First-principles data

Task: estimate the r2SCAN with HSE06 band edges result for Ba replacing Rb (Ba_Rb) in monoclinic rubidium thorium molybdenum oxide Rb₄ThMo₄O₁₆ (space group C2/c) (Wyckoff site 8f, x = 0.23, y = 0.25, z = 0.65) (remark: further charges may be stable).
Answer: ZPL for capture of a valence-band hole (initial charge state 0) 3.82 eV, relaxation energy for hole capture in charge state 0 1.16 eV, mean energy of the phonons coupled to hole capture by a centre of charge 0 84 meV, Huang–Rhys factor (lower bound) for hole capture in the 0 charge state 13.9, classical hole capture barrier from the configuration coordinate diagram (initial charge 0) 1.51 eV and emission peak energy for radiative hole capture in charge state 0 2.66 eV

Q: What does r2SCAN with spin–orbit coupling give for monoclinic AgInGe₂O₆ (space group C2/c)?
A: The SOC-induced valence-band spin splitting is 0.00 meV, the spin-splitting parameter α of the valence band is 0.00 eV Å, the conduction band spin-splitting energy is 0.00 meV and the conduction-band spin-splitting coefficient α is 0.00 eV Å.